Simulation summary

| Formula | Space group | System | Functional | Remark | Result |
|---|---|---|---|---|---|
| intermetallic Pd11In5 | No. 10 | - | r²SCAN | - | states at the Fermi level per eV per atom of its element (Pd 4d) 0.16; states at the Fermi level per eV per atom of its element (In 5s) 0.10; states at the Fermi level per eV per atom of its element (In 5p) 0.17 |
| Nb2Ta6PS | No. 99 | - | r²SCAN | - | energy of formation -0.41 eV/atom |
| MgCrO4 (magnesium chromium oxide) | No. 63 | V_O defect, at (0, 0.25, 0.04), Wyckoff 8f | r2SCAN with HSE06 band edges | further charges may be stable | unpaired electrons (charge +2) 0.00; unpaired electrons (charge +1) 1 |
| intermetallic Ba3In2Ga4 | No. 156 | - | r²SCAN | - | volume 31.5 Å³/atom |